Within r2SCAN, SnGeCSi5 (P222) (under uniaxial strain of +3% in the [001] direction) is found to have a cell length a of 5.225 Å, a b-axis lattice constant of 5.311 Å, a unit-cell edge length c of 5.545 Å, a calculated density of 3.710 g/cm3, an average nearest-neighbor distance of 2.185 Å and a shortest center-to-vertex distance in the Si coordination polyhedron of 2.035 Å.